With r²SCAN, harmonic, we obtain for TaOsSb [F-43m] (element: Sb) a one-dimensional root-mean-square displacement of antimony at 298 K from r2SCAN of 0.059 Å.